Calculated properties

Within r2SCAN meta-GGA, YRh2PtB (P4/mmm) (remark: metallic, and in good metals electrons carry most of the heat) is found to have a ratio of bulk modulus to shear modulus of 2.46, a longitudinal wave speed c_L of 5.23 km/s, a shear sound velocity of 2.68 km/s, an average sound velocity of 3.01 km/s, a Debye temperature (Θ_D) of 364 K and a κ_L,min of 0.97 W/m-K.